Simulation summary

Bi2NiY in P4/nmm | r2SCAN | dip position in the reflection spectrum 390 nm | reflectivity at the dip 42 %
PdZrGe in P2_1/m | r2SCAN | Zr 4d electron count per atom (filled states) 3.0 | normalized first moment of the occupied Zr 4d projected density of states about EF -2.54 eV | Pd 4d electron count per atom (filled states) 9.2 | normalized first moment of the occupied Pd 4d projected density of states about EF -3.89 eV | Ge 4s electron count per atom (filled states) 1.3 | normalized first moment of the occupied Ge 4s projected density of states about EF -9.52 eV